DFT results

According to AMSET without the carriers' screening of phonons (r2SCAN's bands fitted to HSE06's, with spin-orbit coupling), In2SbP [I-42d] has an AMSET thermopower at n = 10¹⁹ cm⁻³ and T = 900 K of -112 μV K⁻¹ and a polar optical phonon scattering rate of electrons in the pure crystal at 900 K of 21.2 per ps.